{"formula": "weberite-type U2Ba2O7", "xc": "r2SCAN+U and HSE06", "highest polar longitudinal optical phonon frequency [cm-1]": 664}
{"formula": "WSnZnO6", "sg": "P-31c", "xc": "r²SCAN", "highest polar longitudinal optical phonon frequency [cm-1]": 792}
{"formula": "WCr2F8", "sg": "P-1", "xc": "r2SCAN+U and HSE06", "highest polar longitudinal optical phonon frequency [cm-1]": 640}
{"formula": "Zn2SeO7Te", "sg": "P21", "xc": "r²SCAN", "highest polar longitudinal optical phonon frequency [cm-1]": 890}
{"formula": "Sr3MoO6", "sg": "P21/c", "xc": "r²SCAN", "highest polar longitudinal optical phonon frequency [cm-1]": 707}
{"formula": "GaCrB2O6", "sg": "R-3", "xc": "r2SCAN+U and HSE06", "highest polar longitudinal optical phonon frequency [cm-1]": 1412}
{"formula": "CHF2KO4S2", "sg": "P21/c", "xc": "r2SCAN and r2SCAN+rVV10", "highest polar longitudinal optical phonon frequency [cm-1]": 3189}
{"formula": "AlGaSeS", "sg": "P3m1", "xc": "r2SCAN and r2SCAN+rVV10", "highest polar longitudinal optical phonon frequency [cm-1]": 445}